Simulation summary

| Formula | Symmetry | Functional | Frohlich mass (hole) [m_e] | Frohlich mass (electron) [m_e] |
|---|---|---|---|---|
| 3R-AgAlO2 | - | r²SCAN | 2.0 | 0.60 |
| 1T-ZrS2 | P-3m1 | r²SCAN | 1.2 | 0.85 |
| indium gallium arsenide (InGa7As8) | F-43m | r²SCAN | 0.39 | 0.044 |